Computed values

| compound | symmetry | functional | intrinsic electrical conductivity divided by the relaxation time at 300 K [×10¹⁸ per Ω m s] | intrinsic electrical conductivity divided by the relaxation time at 600 K [×10¹⁸ per Ω m s] | intrinsic electrical conductivity divided by the relaxation time at 900 K [×10¹⁸ per Ω m s] |
|---|---|---|---|---|---|
| Au2P3 | C2/m | HSE06 + spin-orbit coupling | 3.3 | 5.2 | 7.7 |